DFT results

| formula | space group | case | theory | N(E) within ~0.4 eV of E_F [states/eV per atom] |
|---|---|---|---|---|
| Y₅N | R3̄m, No. 166 | P_N, 1 out of 4 | DFT (PBEsol) | 1.131 |
| Nb₂SiC | P6₃/mmc, No. 194 | - | r²SCAN+rVV10 | 0.340 |